Simulation summary

NiAg8 (I4/mmm) was studied in r²SCAN, where its mean atomic volume equals 16.5 A^3/atom. Within r²SCAN+rVV10, rhodium(001)/tin dioxide (100) (rutile structure) (remark: this method failed a lab check: a work of adhesion's change between two substrates) is found to have an ideal work of separation (W_sep) of 2.22 J m⁻², an interfacial work of adhesion (bounded above by 2γ of the metal) of 2.22 J m⁻² and a Young contact angle θY of 106 °. Within r²SCAN, LaY₅Se₆ (lanthanum yttrium selenide) (#12) is found to have an elastic stiffness constant C11 of 127 GPa, an elastic stiffness constant C12 of 48.0 GPa, an elastic stiffness constant C13 of 71.0 GPa, an elastic stiffness constant C22 of 128 GPa, an elastic stiffness constant C23 of 71.0 GPa and an elastic stiffness constant C33 of 103 GPa. Nb₆Ba₃Si₄O₂₆ (#189) was studied in HSE06, where its calculated minimum vertical gap between the valence and conduction bands equals 3.87 eV and its calculated electronic band gap Eg with SOC included equals 3.87 eV.